First-principles data

ordered Hg0.25Zn0.75S0.25Te0.75 (space group P3m1, No. 156); r2SCAN; lattice constant a: 4.270 Å; lattice constant c: 14.12 Å; density: 6.046 g/cm³; mean distance to the nearest neighbour: 2.563 Å
inverse Heusler Mn2CoGe (space group F-43m), Cu substituting for Co, 1 in 8; PBEsol (remark: doubtful); lattice constant a: 5.663 Å; mean distance from the doped site to its 8 nearest neighbours: 2.465 Å; change in volume per atom: 0.819 %